First-principles data

| Crystal | Space group | Functional | V/N [Å^3/atom] |
|---|---|---|---|
| K2SnBr6 | P21/c | r²SCAN+rVV10 | 32.0 |
| LiTcO2F4 | P-421m | r²SCAN+rVV10 | 11.6 |